First-principles data

Calculations on La3Ga2Sn2 (Immm) with r2SCAN yield a states at the Fermi level per eV per atom of its element (La 5d) of 0.74, a states at the Fermi level per eV per atom of its element (La 4f) of 0.063, a states at the Fermi level per eV per atom of its element (Ga 4s) of 0.023, a states at the Fermi level per eV per atom of its element (Ga 4p) of 0.25, a states at the Fermi level per eV per atom of its element (Sn 5s) of 0.013 and a states at the Fermi level per eV per atom of its element (Sn 5p) of 0.12.

With r2SCAN+rVV10, we obtain for the MgF2(110)/hexagonal BN(0001) interface a work of separation of 0.257 J/m², a shortest distance across of 2.69 Å and an interface dipole of -0.0950 eV.

With PBEsol, we obtain for MgCd2Ge3As6 (C2) a transverse speed of sound in a polycrystal of 2.055 km/s and an elastic Debye temperature of 235.2 K.

With r2SCAN+U, we obtain for Ce2TeF4 (R-3m) a distance to the next valence band of its spin of 0.03 eV.

With r2SCAN, we obtain for La2Zn5Si3 (P4mm) a bulk modulus of 87 GPa.

With r2SCAN, we obtain for Y2Zn3 (Cmcm) a formation energy of -0.40 eV per atom.

With r2SCAN, we obtain for MgSc4Ag2Zn (R-3m) a volume of 20.3 Å³ per atom.

Calculations on RbEu(SO4)2 (C2/c) (600 K) with r2SCAN yield a median free path (heat carriers) of 4.8 nm, a median speed (heat carriers) of 1.9 km/s and a median lifetime (heat carriers) of 2.5 ps.

Calculations on TiPdGe (P-62m) with r2SCAN yield a rms displacement at 298 K (Ti, c) of 0.077 Å, a rms displacement at 298 K (Ti, perpendicular to c) of 0.077 Å, a rms displacement at 298 K (Pd, c) of 0.101 Å, a rms displacement at 298 K (Pd, perpendicular to c) of 0.074 Å, a rms displacement at 298 K (Ge, c) of 0.073 Å and a rms displacement at 298 K (Ge, perpendicular to c) of 0.078 Å.

With r2SCAN, we obtain for Sc6RuZn5 (Cmmm) a resistivity times mean free path along worst axis of 17.2 ×10⁻¹⁶ Ω m².

Calculations on RbYMnSe3 (Cmcm) with r2SCAN+rVV10 yield a field gradient Vzz (Rb) of 1.45 ×10²¹ V/m², a field gradient's asymmetry (Rb) of 0.36, a quadrupole coupling size (Rb) of 4.67 MHz, a highest NQR line (Rb) of 2.38 MHz, a field gradient Vzz (Y) of 3.51 ×10²¹ V/m² and a field gradient's asymmetry (Y) of 0.38.

Calculations on BaSr2Pd (Cmcm) with r2SCAN+rVV10 yield a mean Bader charge (Ba) of 0.71 e, a mean Bader charge (Sr) of 0.75 e and a mean Bader charge (Pd) of -2.22 e.